Calculated properties

[r2SCAN meta-GGA] LaY2N3 in P6_1: crystal density = 5.35 g/cm³, decomposition energy ΔEd (compound minus competing phases) = 113 meV per atom, E_coh = 6.13 eV atom⁻¹